When Bi8Mo7Se14S12 in P3 is calculated with r2SCAN+rVV10, harmonic, the ratio of the lowest phonon gap's upper edge to its lower (1 if there is no gap) by r2SCAN is 1.1, the zero-point energy by r2SCAN is 36.1 meV per atom and the vibrational entropy at 298 K by r2SCAN is 1394 J/(mol K).
We ran r2SCAN, harmonic on Zr2Ge in I4/mcm and found that its ratio of the lowest phonon gap's upper edge to its lower (1 if there is no gap) by r2SCAN is 1, its zero-point energy by r2SCAN is 32.0 meV per atom and its vibrational entropy at 298 K by r2SCAN is 93.9 J/(mol K).
When RuIn2 in Fddd is calculated with r2SCAN, harmonic, the ratio of the lowest phonon gap's upper edge to its lower (1 if there is no gap) by r2SCAN is 1, the zero-point energy by r2SCAN is 24.9 meV per atom and the vibrational entropy at 298 K by r2SCAN is 114.9 J/(mol K).
We ran r2SCAN+rVV10, harmonic on monoclinic Rb2In2As2O in #12 and found that its ratio of the lowest phonon gap's upper edge to its lower (1 if there is no gap) by r2SCAN is 2.53, its zero-point energy by r2SCAN is 26.6 meV per atom and its vibrational entropy at 298 K by r2SCAN is 282.1 J/(mol K).
We ran r2SCAN, harmonic on tetragonal Fe3B2 in #127 and found that its ratio of the lowest phonon gap's upper edge to its lower (1 if there is no gap) by r2SCAN is 1.46, its zero-point energy by r2SCAN is 67.6 meV per atom and its vibrational entropy at 298 K by r2SCAN is 84.5 J/(mol K).
When monoclinic CaCO3 in #15 is calculated with r2SCAN, harmonic, the ratio of the lowest phonon gap's upper edge to its lower (1 if there is no gap) by r2SCAN is 1.1, the zero-point energy by r2SCAN is 97.5 meV per atom and the vibrational entropy at 298 K by r2SCAN is 72.0 J/(mol K). Experimentally, CaCO3 (calcite, R-3c) has a standard entropy of 92.9 J/(mol K).
We ran r2SCAN, harmonic on Ti6Fe24AlSi17 in Immm and found that its ratio of the lowest phonon gap's upper edge to its lower (1 if there is no gap) by r2SCAN is 1, its zero-point energy by r2SCAN is 57.2 meV per atom and its vibrational entropy at 298 K by r2SCAN is 878 J/(mol K).
We ran r2SCAN, harmonic on Ti10Ge3As3 in P-62m and found that its ratio of the lowest phonon gap's upper edge to its lower (1 if there is no gap) by r2SCAN is 1, its zero-point energy by r2SCAN is 39.8 meV per atom and its vibrational entropy at 298 K by r2SCAN is 434 J/(mol K).
When Ba8Zr3Sb4O24 in I4/mmm is calculated with r2SCAN, harmonic, the ratio of the lowest phonon gap's upper edge to its lower (1 if there is no gap) by r2SCAN is 1.06, the zero-point energy by r2SCAN is 57.0 meV per atom and the vibrational entropy at 298 K by r2SCAN is 913 J/(mol K).
We ran r2SCAN, harmonic on tetragonal Ag2BeSnSe4 in #82 and found that its ratio of the lowest phonon gap's upper edge to its lower (1 if there is no gap) by r2SCAN is 1.19, its zero-point energy by r2SCAN is 30.4 meV per atom and its vibrational entropy at 298 K by r2SCAN is 314.4 J/(mol K).
When cubic Ti7MnFe16Si8 in #225 is calculated with r2SCAN, harmonic, the ratio of the lowest phonon gap's upper edge to its lower (1 if there is no gap) by r2SCAN is 1, the zero-point energy by r2SCAN is 54.2 meV per atom and the vibrational entropy at 298 K by r2SCAN is 621 J/(mol K).
When Sm2BeO4 in Pna21 is calculated with r2SCAN, harmonic, the ratio of the lowest phonon gap's upper edge to its lower (1 if there is no gap) by r2SCAN is 1.05, the zero-point energy by r2SCAN is 70.3 meV per atom and the vibrational entropy at 298 K by r2SCAN is 137.9 J/(mol K).